Simulation summary

PET-MAD-S 1.6 (machine-learned potential) predicts that Sn2Pb3Se3Te2 (R-3m) has a shear modulus (Hill average) of 22.41 GPa, a Young's modulus (Hill average) of 57.43 GPa, an elastic constant C11 of 71.79 GPa, an elastic constant C12 of 23.93 GPa, an elastic constant C13 of 34.90 GPa and an elastic constant C33 of 63.41 GPa.

PET-OMat-S (machine-learned potential) predicts that SrMg2Te3 (P-3m1) has a shear modulus (Hill average) of 24.15 GPa, a Young's modulus (Hill average) of 60.54 GPa, an elastic constant C11 of 70.19 GPa, an elastic constant C12 of 25.33 GPa, an elastic constant C13 of 25.90 GPa and an elastic constant C33 of 73.73 GPa.

MACE-MPA-0 (machine-learned potential) predicts that Ca2Sb2O7 (P21) has a shear modulus (Hill average) of 59.00 GPa, a Young's modulus (Hill average) of 148.7 GPa, a Poisson's ratio (Hill average) of 0.260, a longitudinal speed of sound in a polycrystal of 6.059 km/s, a transverse speed of sound in a polycrystal of 3.450 km/s and an elastic Debye temperature of 482.3 K.

PET-OMat-S+D3(BJ) (machine-learned potential) predicts that FeRu3Ga12 (Amm2) has a shear modulus (Hill average) of 63.88 GPa, a Young's modulus (Hill average) of 161.2 GPa, a highest zone-centre vibration of the computed cell of 323.9 cm⁻¹, an energy of mixing from FeGa3 and RuGa3 in the P42/mnm structure of 6.778 meV/atom, a Poisson's ratio (Hill average) of 0.262 and a longitudinal speed of sound in a polycrystal of 5.219 km/s.

PET-OMat-S (machine-learned potential) predicts that ScRuNiIn (F-43m) has a shear modulus (Hill average) of 60.54 GPa, a Young's modulus (Hill average) of 158.5 GPa, an elastic constant C11 of 199.5 GPa, an elastic constant C12 of 107.3 GPa, an elastic constant C44 of 72.65 GPa and a Poisson's ratio (Hill average) of 0.309.

Stillinger-Weber (force field) gives CdZn7S4Se4 (P3m1) a shear modulus (Hill average) of 32.83 GPa, a Young's modulus (Hill average) of 86.35 GPa, an elastic constant C11 of 119.1 GPa, an elastic constant C12 of 56.46 GPa, an elastic constant C13 of 53.79 GPa and an elastic constant C33 of 135.2 GPa.

DFT-PBEsol predicts that LiSnNO (Pmmn) (on the lattice of LiTiNO) has a shear modulus (Hill average) of 126.2 GPa, a Young's modulus (Hill average) of 321.8 GPa, a Poisson's ratio (Hill average) of 0.276, a longitudinal speed of sound in a polycrystal of 7.518 km/s and a transverse speed of sound in a polycrystal of 4.185 km/s.

DFT-PBEsol predicts that Ag2LiGaF6 (Fm-3m) has a shear modulus (Hill average) of 27.50 GPa, a Young's modulus (Hill average) of 73.17 GPa, an elastic constant C11 of 104.3 GPa, an elastic constant C12 of 55.55 GPa and an elastic constant C44 of 29.81 GPa.

SevenNet-0 (machine-learned potential) predicts that ZrGeO4 (Pmmm) has a shear modulus (Hill average) of 83.42 GPa, a Young's modulus (Hill average) of 218.6 GPa, a Poisson's ratio (Hill average) of 0.310, a longitudinal speed of sound in a polycrystal of 7.499 km/s, a transverse speed of sound in a polycrystal of 3.935 km/s and an elastic Debye temperature of 577.1 K.

PET-MAD-S 1.6 (machine-learned potential) predicts that Cu2CdGeS2Se2 (Fmm2) has a shear modulus (Hill average) of 23.99 GPa, a Young's modulus (Hill average) of 63.93 GPa, a Poisson's ratio (Hill average) of 0.333, a longitudinal speed of sound in a polycrystal of 4.296 km/s, a transverse speed of sound in a polycrystal of 2.151 km/s and an elastic Debye temperature of 258.8 K.

MACE-MPA-0 (machine-learned potential) gives CaMg2Pd3 (P4/mmm) a shear modulus (Hill average) of 25.87 GPa, a Young's modulus (Hill average) of 69.25 GPa, an elastic constant C11 of 84.89 GPa, an elastic constant C12 of 61.66 GPa, an elastic constant C13 of 62.29 GPa and an elastic constant C33 of 105.4 GPa.

MACE-MPA-0 (machine-learned potential) gives NiSi2P3 (Cc) a shear modulus (Hill average) of 37.15 GPa, a Young's modulus (Hill average) of 98.98 GPa, a highest zone-centre vibration of the computed cell of 384.0 cm⁻¹, an energy relative to the Imm2 order of 0.218 meV/atom, a Poisson's ratio (Hill average) of 0.332 and a longitudinal speed of sound in a polycrystal of 6.647 km/s.

MACE-MPA-0 (machine-learned potential) gives Ti5CrMn6 (Immm) a shear modulus (Hill average) of 69.91 GPa, a Young's modulus (Hill average) of 185.1 GPa, a Poisson's ratio (Hill average) of 0.324, a longitudinal speed of sound in a polycrystal of 6.353 km/s, a transverse speed of sound in a polycrystal of 3.243 km/s and an elastic Debye temperature of 460.9 K.

SevenNet-l3i5 (machine-learned potential) predicts that Hf3Pt2Ni (P21/m) has a shear modulus (Hill average) of 28.12 GPa, a Young's modulus (Hill average) of 79.42 GPa, a Poisson's ratio (Hill average) of 0.412, a longitudinal speed of sound in a polycrystal of 3.526 km/s, a transverse speed of sound in a polycrystal of 1.364 km/s and an elastic Debye temperature of 175.6 K.

DFT-PBEsol gives Ba2ScTaO6 (C2/m) a shear modulus (Hill average) of 100.1 GPa, a Young's modulus (Hill average) of 249.3 GPa, a Poisson's ratio (Hill average) of 0.245, a longitudinal speed of sound in a polycrystal of 6.422 km/s and a transverse speed of sound in a polycrystal of 3.732 km/s.

PET-OMat-S (machine-learned potential) gives Hf2Zr2Ti3N7 (R3m) a shear modulus (Hill average) of 144.7 GPa, a Young's modulus (Hill average) of 363.5 GPa, an elastic constant C11 of 429.2 GPa, an elastic constant C12 of 144.7 GPa, an elastic constant C13 of 168.9 GPa and an elastic constant C33 of 411.5 GPa.